[r2SCAN, harmonic] cubic Li3SeF in Pm-3m, no. 221: top of the phonon spectrum by r2SCAN = 593 cm⁻¹, lowest phonon among the waves that double the cell (negative if imaginary) by r2SCAN = 65 cm⁻¹, ratio of the lowest phonon gap's upper edge to its lower (1 if there is no gap) by r2SCAN = 1, frequency of the octahedra's tilt by r2SCAN (negative if imaginary) = 65 cm⁻¹
[DFT-r2SCAN] tetragonal Ta2CuAu in P4mm, no. 99: width of hyperbolic range = 0.00 eV, mean interband ε2 from 800 to 2500 nm = 28